Q: What does r2SCAN give for SrCuSn3 [I4mm]?
A: The Fermi-level density of states is 0.26 per eV per atom.

Task: estimate the r2SCAN result for filled skutterudite Co4InSb12.
Answer: bulk modulus B 90 GPa